DFT results

According to DFT-r2SCAN, orthorhombic AgTaS3 in Cmcm has a density of states at the Fermi level with spin-orbit coupling of 0.011 per eV per atom.

At the DFT-r2SCAN level, MgRh2Bi in Fm-3m shows a density of states at the Fermi level with spin-orbit coupling of 0.42 per eV per atom.

At the DFT-r2SCAN level, trigonal Sc2HfZn3 in P-3m1 shows a density of states at the Fermi level with spin-orbit coupling of 0.70 per eV per atom and a cohesive energy including spin-orbit coupling of 3.40 eV/atom.

At the DFT-r2SCAN level, tetragonal NpIr2Si2 in P4/nmm shows a density of states at the Fermi level with spin-orbit coupling of 0.50 per eV per atom.

According to r2SCAN+rVV10, orthorhombic FrCuAm2S4 in Cmcm has a density of states at the Fermi level with spin-orbit coupling of 0.82 per eV per atom.

According to r2SCAN+rVV10, trigonal W3MoTe2Se4S2 in P3m1 has a density of states at the Fermi level with spin-orbit coupling of 0.08 per eV per atom.

According to DFT-r2SCAN, orthorhombic ThRuHg in Cmcm has a density of states at the Fermi level with spin-orbit coupling of 0.42 per eV per atom.

At the DFT-r2SCAN level, Sc3HfSi8 in Pmm2 shows a density of states at the Fermi level with spin-orbit coupling of 0.29 per eV per atom and a cohesive energy including spin-orbit coupling of 5.13 eV/atom.

At the r2SCAN+rVV10 level, monoclinic BaSbSe3 in P2_1/c shows a density of states at the Fermi level with spin-orbit coupling of 0.06 per eV per atom.

At the DFT-r2SCAN level, Ca4ZnSn2 in R-3m shows a density of states at the Fermi level with spin-orbit coupling of 0.06 per eV per atom.

At the DFT-r2SCAN level, cubic PdPtZnGa in F-43m shows a density of states at the Fermi level with spin-orbit coupling of 0.37 per eV per atom.

At the DFT-r2SCAN level, monoclinic Cr2Rh3Ir3 in Pm shows a density of states at the Fermi level with spin-orbit coupling of 0.91 per eV per atom and a cohesive energy including spin-orbit coupling of 5.41 eV/atom.